{"compound": "Mg4 Pd3 Pt2", "space_group": "P-3m1", "method": "DFT-r2SCAN", "interband ε2 at 0.5 eV": 77, "interband ε2 at 0.75 eV": 55, "interband ε2 at 1 eV": 40, "interband ε2 at 1.25 eV": 23, "interband ε2 at 1.5 eV": 16, "interband ε2 at 2 eV": 13}
{"compound": "Co4 Pd1 Ta1", "space_group": "F-43m", "method": "DFT-r2SCAN", "interband ε2 at 3 eV": 18, "interband ε2 at 5 eV": 9.5}
{"compound": "SrIrInGa", "space_group": "R3m", "method": "DFT-r2SCAN", "interband ε2 at 0.5 eV": 18, "interband ε2 at 0.75 eV": 43, "interband ε2 at 1 eV": 42, "interband ε2 at 1.25 eV": 35, "interband ε2 at 1.5 eV": 22, "interband ε2 at 2 eV": 13}
{"compound": "B2 Ir1 Mo2", "space_group": "P4/mbm", "method": "DFT-r2SCAN", "interband ε2 at 3 eV": 26, "interband ε2 at 5 eV": 12}
{"compound": "Zr2Fe3Sn", "space_group": "P63/mmc", "method": "DFT-r2SCAN", "interband ε2 at 3 eV": 14, "interband ε2 at 5 eV": 9.2}
{"compound": "Ca2 Ge4 Mg1 Pd3", "space_group": "P-4m2", "method": "DFT-r2SCAN", "interband ε2 at 3 eV": 5.3, "interband ε2 at 5 eV": 6.3}
{"compound": "Mg2 Ni1 Pd1", "space_group": "P4/mmm", "method": "DFT-r2SCAN", "interband ε2 at 0.5 eV": 54, "interband ε2 at 0.75 eV": 31, "interband ε2 at 1 eV": 21, "interband ε2 at 1.25 eV": 16, "interband ε2 at 1.5 eV": 13, "interband ε2 at 2 eV": 11}
{"compound": "Ca3 Mg1 Rh1", "space_group": "C2/m", "method": "DFT-r2SCAN", "interband ε2 at 0.5 eV": 80, "interband ε2 at 0.75 eV": 40, "interband ε2 at 1 eV": 23, "interband ε2 at 1.25 eV": 15, "interband ε2 at 1.5 eV": 11, "interband ε2 at 2 eV": 8.1}
{"compound": "Hf6 In2 Pd1", "space_group": "P-62m", "method": "DFT-r2SCAN", "interband ε2 at 0.5 eV": 45, "interband ε2 at 0.75 eV": 32, "interband ε2 at 1 eV": 21, "interband ε2 at 1.25 eV": 19, "interband ε2 at 1.5 eV": 21, "interband ε2 at 2 eV": 20}
{"compound": "Ag1 Ga1 La1 Y1", "space_group": "F-43m", "method": "DFT-r2SCAN", "interband ε2 at 0.5 eV": 31, "interband ε2 at 0.75 eV": 69, "interband ε2 at 1 eV": 32, "interband ε2 at 1.25 eV": 27, "interband ε2 at 1.5 eV": 24, "interband ε2 at 2 eV": 16}
{"compound": "Ta3 W1 Zr2", "space_group": "R-3m", "method": "DFT-r2SCAN", "interband ε2 at 0.5 eV": 92, "interband ε2 at 0.75 eV": 59, "interband ε2 at 1 eV": 35, "interband ε2 at 1.25 eV": 31, "interband ε2 at 1.5 eV": 25, "interband ε2 at 2 eV": 26}
{"compound": "ordered La2AsTe0.5Se0.5", "space_group": "P2/m", "method": "r²SCAN+rVV10", "interband ε2 at 3 eV": 5.0, "interband ε2 at 5 eV": 8.1}
{"compound": "Nb2 Ru1 Ta2", "space_group": "I4/mmm", "method": "DFT-r2SCAN", "interband ε2 at 3 eV": 18, "interband ε2 at 5 eV": 17}
{"compound": "Al6 Ca1 Y2", "space_group": "P6/mmm", "method": "DFT-r2SCAN", "interband ε2 at 3 eV": 15, "interband ε2 at 5 eV": 5.7}
{"compound": "Y3Cu7Zn2", "space_group": "R-3m", "method": "DFT-r2SCAN", "interband ε2 at 0.5 eV": 111, "interband ε2 at 0.75 eV": 79, "interband ε2 at 1 eV": 38, "interband ε2 at 1.25 eV": 31, "interband ε2 at 1.5 eV": 26, "interband ε2 at 2 eV": 12}
{"compound": "Zr5GaSn3", "space_group": "P63/mcm", "method": "DFT-r2SCAN", "interband ε2 at 3 eV": 14, "interband ε2 at 5 eV": 11}